First-principles data

## W₆Fe₇ (R3̄m)
DFT (r2SCAN) results
remark: doubtful
cell volume V (hexagonal axes): 517.3 Å³
number of formula units Z: 3

## PdAu₆Sn (I4/mmm)
hybrid DFT (HSE06) results
unit cell volume (16 atoms): 282.3 Å³

## YZr2Al6 (P6/mmm)
DFT (r2SCAN) results
volume of the conventional unit cell (Z = 1): 169.1 Å³

## CaBiS₂Cl (C2/m)
r2SCAN+rVV10 results
volume of the conventional unit cell: 520.8 Å³
number of atoms in the cell: 20

## LaZnPO (P4/nmm)
DFT (r2SCAN) results
volume of the conventional unit cell (8 atoms): 144.9 Å³
volume per atom: 18.11 Å³

## Ag₄Zn₇In₄SnTe₁₆ (I4̄)
hybrid DFT (HSE06) results
volume of the conventional unit cell (64 atoms): 2079 Å³

## RbSnICl2 (Pnma)
r2SCAN+rVV10 results
conventional cell volume (20 atoms): 720.0 Å³
volume per atom: 36.00 Å³

## Sn₄Pt₄S₈Te₃Se₅ (Cm)
PBE+D3(BJ) results
cell volume: 1057 Å³
number of formula units Z: 2

## BaPd2In2 (P4/nmm)
DFT-PBEsol results
unit cell volume: 240.0 Å³
number of atoms in the cell: 10

## SrMg₂Ag₄ (I4/mmm)
DFT-PBEsol results
unit cell volume (14 atoms): 288.7 Å³

## La₂YSbO₇ (Imma)
DFT (r2SCAN) results
unit cell volume (Z = 4): 643.7 Å³

## LaPtAuIn (R3m)
r2SCAN-L results
cell volume (hexagonal axes, 12 atoms): 281.6 Å³

## SrAu₃Si₂ (C2/m)
DFT (r2SCAN) results
cell volume (Z = 4): 483.5 Å³

## TaWB (P4/mbm)
PET-OMat-S (machine-learned potential) results
cell volume (Z = 4): 157.5 Å³

## Ba2Fe2OSe2F2 (I4/mmm)
DFT (r2SCAN) results
conventional cell volume: 343.8 Å³
number of atoms in the cell: 18

## MoCo₉ (P6̄m2)
EAM (force field) results
unit cell volume: 117.3 Å³
number of atoms in the cell: 10
volume per atom: 11.73 Å³